crystal	space group	system	theory	remark	result
TiSrO3	R-3c, No. 167	Ti_i center	DD-RSH-CAM	By its imaginary polar vibration the perfect crystal would distort at 0 K, and these numbers are for the undistorted form	E(3+/4+) - E_VBM 2.85 eV; E_CBM - E(3+/4+) 1.48 eV
antifluorite Mg2Ge	-	Ge_i center	HSE06	further charges may be stable	E(+/2+) - E_VBM 0.48 eV; E_CBM - E(+/2+) 0.04 eV; E(0/+) - E_VBM 0.51 eV; E_CBM - E(0/+) 0.00 eV
MgHf2O5	Cmcm	O vacancy, site 8f at 0 0.05 0.11	HSE06	further charges may be stable	E(2-/-) - E_VBM 6.18 eV; E_CBM - E(2-/-) 0.28 eV
In2Se3	Imm2, No. 44	Br_Se center, site 2a at 0 0 0.28	r2SCAN+rVV10 with HSE06 band edges	-	E(0/+) - E_VBM 1.12 eV; E_CBM - E(0/+) 0.01 eV